Compound & Space group & Functional & Lowest plasmon resonance energy (max-conductivity or avg. polarization) [eV] \\
\hline
Na$_{2}$Mg$_{11}$Ga$_{6}$ & R$\bar{3}$m, no. 166 & r2SCAN, for the best-conducting or the mean polarisation & 12.16 \\
BaIn4Pb4 & I4/mmm & r2SCAN, for the best-conducting or the mean polarisation & 10.66 \\